compound  symmetry  theory  DOS(E_F) (with SOC) [per eV per atom]  cohesive energy E_c including the spin-orbit interaction [eV per atom]
Hf6ZnAl  P4/mmm, #123  r²SCAN  0.86  5.31